Formula & Method & Remark & Result \\
\hline
a-Nb0.9B0.1O1.75N0.44/GaN & r2SCAN with hybrid band edges & a learned potential made the glass & valence-edge offset (barrier for holes) 0.201 eV \\
a-ZrO2 with a crystalline PtTa metal gate, with 4.5 interfacial O atoms per nm² & r2SCAN with HSE06 band edges & a learned potential made the glass; doubtful & Φ_Bp 3.52 eV \\
In(001) contact to 1L BiOI & r2SCAN+rVV10 with HSE06 band edges & this method failed a lab check: a barrier's change between two contacts, against spectra & Φ_Bp 2.49 eV \\
amorphous Zr0.9Ba0.1O1.9 on 4H-SiC & r2SCAN with hybrid band edges & a learned potential made the glass & valence-edge offset (barrier for holes) 1.984 eV \\
Au(110) contact to 1L Bi2Se3 & r2SCAN+rVV10 with HSE06 band edges & this method failed a lab check: a barrier's change between two contacts, against spectra & Φ_Bp 1.711 eV \\
tetragonal MoSi2(101)/tetragonal Bi2O2Te(101) contact & r2SCAN+rVV10 with HSE06 band edges & this method failed a lab check: a barrier's change between two metals on one substrate & Φ_Bp 0.916 eV \\
a-SiO2 with a Pt3W metal gate & r2SCAN with HSE06 band edges & a learned potential made the glass; doubtful & Φ_Bp 4.39 eV \\
a-HfO2 with a Nb3Ru metal gate & r2SCAN with HSE06 band edges & a learned potential made the glass; doubtful & Φ_Bp 4.049 eV \\
a-SiO2 with a Cr3Ta metal gate & r2SCAN with HSE06 band edges & a learned potential made the glass; doubtful & Φ_Bp 5.278 eV \\
a-HfO2 with a largely disordered Sr metal gate, with 2 interfacial O atoms per nm² & r2SCAN with HSE06 band edges & a learned potential made the glass; doubtful & Φ_Bp 4.674 eV \\
a-HfO2 with a crystalline Ni3Al metal gate & r2SCAN with HSE06 band edges & a learned potential made the glass; doubtful & Φ_Bp 3.685 eV \\
a-Al2O3 with a PtZr metal gate & r2SCAN with HSE06 band edges & a learned potential made the glass; doubtful & Φ_Bp 4.45 eV \\
a-HfO2 with an AuW metal gate & r2SCAN with HSE06 band edges & a learned potential made the glass; doubtful & Φ_Bp 3.377 eV \\
a-Al2O3 with a largely disordered Pt3La metal gate, with 4.5 interfacial O atoms per nm² & r2SCAN with HSE06 band edges & a learned potential made the glass; doubtful & Φ_Bp 3.503 eV \\
crystalline VW on amorphous HfO2 with 4.5 O/nm² between them & r2SCAN with HSE06 band edges & a learned potential made the glass; doubtful & Φ_Bp 4.004 eV \\
cubic LaRh2(111)/rhombohedral Bi2Se3(0001) contact & r2SCAN+rVV10 with HSE06 band edges & this method failed a lab check: a barrier's change between two metals on one substrate & Φ_Bp 0.69 eV \\
a-HfO2 with a Tc3Ru metal gate & r2SCAN with HSE06 band edges & a learned potential made the glass; doubtful & Φ_Bp 3.702 eV \\
a-SiO2 with a Pt3Y metal gate & r2SCAN with HSE06 band edges & a learned potential made the glass; doubtful & Φ_Bp 5.19 eV \\
a-ZrO2 with a crystalline Nb3MoC4 metal gate, with 4.5 interfacial O atoms per nm² & r2SCAN with HSE06 band edges & a learned potential made the glass; doubtful & Φ_Bp 3.888 eV \\
a-P0.7Y0.3O2.2/GaN & r2SCAN with hybrid band edges & a learned potential made the glass & valence-edge offset (barrier for holes) 2.083 eV \\
a-HfMgO3/GaN & r2SCAN with hybrid band edges & a learned potential made the glass & valence-edge offset (barrier for holes) 1.264 eV \\
a-Dy0.9Si0.1O1.55/4H-SiC & r2SCAN with hybrid band edges & a learned potential made the glass; 4f levels left out & valence-edge offset (barrier for holes) 2.123 eV \\
a-Al2O3 with a crystalline Ta metal gate, with 4.5 interfacial O atoms per nm² & r2SCAN with HSE06 band edges & a learned potential made the glass; doubtful & Φ_Bp 4.296 eV \\
a-HfO2 with a crystalline ReRu metal gate, with 2 interfacial O atoms per nm² & r2SCAN with HSE06 band edges & a learned potential made the glass; doubtful & Φ_Bp 3.398 eV \\